MACE-MPA-0 (machine-learned potential) run on monoclinic NiRuGeSi in Pm finished: volume of the unit cell = 109.7 Å³, number of atoms in the cell = 8
PET-OMat-S (machine-learned potential) run on monoclinic ZrLu in Cm finished: unit-cell volume = 415.0 Å³, number of atoms in the cell = 16
GFN1-xTB (tight binding) run on monoclinic ordered Sn0.5Ge0.4Si0.1 in Cm finished: unit-cell volume (20 atoms) = 559.6 Å³
r2SCAN+rVV10 run on Cd2Be2TeSe3 in C2 finished: conventional cell volume = 372.5 Å³, number of formula units Z = 2
r2SCAN run on CdAlSbSe in I212121 finished: unit-cell volume = 463.7 Å³, number of atoms in the cell = 16
r2SCAN+rVV10 run on tetragonal SnAl2AgBa in P4/nmm finished: unit-cell volume (10 atoms) = 249.9 Å³
HSEsol run on tistarite (titanium sesquioxide) finished: conventional cell volume (hexagonal axes) = 306.6 Å³, number of atoms in the cell = 30
HSE06 run on orthorhombic BiZn2Sr2AsF2 in Imma finished: volume of the unit cell (Z = 4) = 683.3 Å³, volume per atom = 21.35 Å³
rigid-ion Morse (force field) run on triclinic Zn6SiGe2O12 in P1 finished: volume of the unit cell = 543.3 Å³, number of formula units Z = 2
r2SCAN+rVV10 run on cubic Dy3Se4 in I-43d finished: unit cell volume = 637.8 Å³, number of atoms in the cell = 28, volume per atom = 22.78 Å³
r2SCAN run on cubic antiperovskite SnCa3N finished: unit cell volume = 116.6 Å³, number of formula units Z = 1
MACE-MPA-0 (machine-learned potential) run on cubic GaCa3O in Pm-3m finished: cell volume = 111.2 Å³, number of atoms in the cell = 5, volume per atom = 22.24 Å³